Calculated properties

| compound | space group | functional | mean Bader charge on sodium atoms [e] | mean Bader charge on platinum atoms [e] | mean Bader charge on oxygen atoms [e] |
|---|---|---|---|---|---|
| Na2Pt3O8 | C2/m | DFT-r2SCAN | 0.90 | 1.73 | -0.87 |